First-principles data

Q: What does r2SCAN give for K3TcO2(CN)4 (space group P-1)?
A: The hole mass 8° off [110] is 16 m_0 and the hole mass 18° off [101] is 24 m_0.